Task: estimate the MS0 result for Re₂Al in I4/mmm, no. 139.
Answer: unit-cell volume 84.02 Å³ and number of formula units Z 2

Task: estimate the hybrid DFT (HSE06) result for Ag₃Ge₅As₆ in I4̄3m, no. 217.
Answer: unit cell volume 1235 Å³ and number of formula units Z 4

Task: estimate the r2SCAN+rVV10 result for LaH₂Br in R3̄m, no. 166.
Answer: volume of the unit cell (hexagonal axes) 446.0 Å³ and number of formula units Z 6

Q: What does PET-OMat-S (machine-learned potential) give for Ba₂RhAgN in P4/mmm, no. 123?
A: The cell volume is 130.5 Å³ and the number of atoms in the cell is 5.